## hexagonal K₂BaAu₃Sb₃ (P6₃/mcm, #193)
r²SCAN+rVV10 results
largest principal plasma frequency: 4.41 eV
range of the plasma energy ħω_p over all directions (highest minus lowest): 3.84 eV

## monoclinic PdPtSe₄ (C2/m, #12)
r²SCAN+rVV10 results
largest principal plasma frequency: 3.24 eV

## InTa2S4 (R-3m)
r²SCAN+rVV10 results
largest principal plasma frequency: 4.08 eV
range of the plasma energy ħω_p over all directions (highest minus lowest): 3.35 eV

## orthorhombic LiCaSi₂ (Pnma, #62)
r²SCAN+rVV10 results
largest principal plasma frequency: 4.00 eV
range of the plasma energy ħω_p over all directions (highest minus lowest): 1.87 eV

## orthorhombic Y₃Zn₁₁ (Immm, #71)
r²SCAN+rVV10 results
largest principal plasma frequency: 5.14 eV
range of the plasma energy ħω_p over all directions (highest minus lowest): 1.65 eV